crystal  space group  method  result
SrAu5  P6/mmm  r2SCAN  plasma energy ħω_p along a 5.1 eV; c-axis plasma frequency 8.1 eV
Ta2V3Si  P6_3/mmc  r2SCAN  ωp 3.4 eV; square root of the mean-square Fermi velocity 0.28 ×10⁶ m/s; logarithmic moment ωln of the Eliashberg function 19 meV; α²F(ω)/ω-weighted RMS phonon energy 23 meV; product λ⟨ω²⟩ of electron-phonon coupling strength and mean-square phonon energy 460 meV²; energy below which phonons contribute 50% of the EPC constant λ 22 meV
Y2AgAu3Al4  P-4m2  r2SCAN  ωp 5.4 eV; square root of the mean-square Fermi velocity 0.72 ×10⁶ m/s; N_↑(EF) + N_↓(EF) 0.42 per eV per atom; λep 0.40; transport EPC parameter 0.43; λtr-weighted median phonon energy 12 meV
Ti2GeSi3  Pmmn  r2SCAN  plasma energy ħω_p along a 3.2 eV; Drude plasma frequency along b 3.5 eV; c-axis plasma frequency 2.0 eV
uranium arsenide (UAs)  R-3m  PBEsol  spin-resolved plasma frequency (majority channel) 1.4 eV; majority-spin density of states at the Fermi level 2.08 per eV per atom; majority-spin electron–phonon coupling constant λ 0.23; λtr (majority spin) 0.21; ħω_p (minority spin) 3.0 eV; minority-spin DOS at EF 0.45 per eV per atom
La2NiSb4  P-4m2  r2SCAN  ωp 3.6 eV; square root of the mean-square Fermi velocity 0.52 ×10⁶ m/s; N_↑(EF) + N_↓(EF) 0.52 per eV per atom; λep 0.40; transport EPC parameter 0.44; λtr-weighted median phonon energy 12 meV
TiGe  Cmcm  r2SCAN  plasma energy ħω_p along a 2.8 eV; Drude plasma frequency along b 2.7 eV; c-axis plasma frequency 3.0 eV
La5AsTe4  I4/mmm  r2SCAN  ωp 3.9 eV; square root of the mean-square Fermi velocity 0.58 ×10⁶ m/s; logarithmic moment ωln of the Eliashberg function 9.8 meV; α²F(ω)/ω-weighted RMS phonon energy 11 meV; product λ⟨ω²⟩ of electron-phonon coupling strength and mean-square phonon energy 47 meV²; energy below which phonons contribute 50% of the EPC constant λ 9.9 meV